Calculated properties

Sr2SiO4 (Fddd), 300 K | r2SCAN | median mean free path of heat carriers: 21 nm | median group velocity of heat-carrying phonons: 2.7 km s⁻¹ | median lifetime of heat-carrying phonons: 6.8 ps
GaO (Imm2), 600 K | r2SCAN | median mean free path of heat carriers: 30 nm | median group velocity of heat-carrying phonons: 2.9 km s⁻¹ | median lifetime of heat-carrying phonons: 9.5 ps
beta-InSe (P63/mmc), at 300 K | r²SCAN+rVV10 | median mean free path of heat carriers: 95 nm | median group velocity of heat-carrying phonons: 1.6 km s⁻¹ | median lifetime of heat-carrying phonons: 48 ps
DyZnPO (R-3m), 300 K | r2SCAN | median mean free path of heat carriers: 55 nm | median group velocity of heat-carrying phonons: 2.5 km s⁻¹ | median lifetime of heat-carrying phonons: 21 ps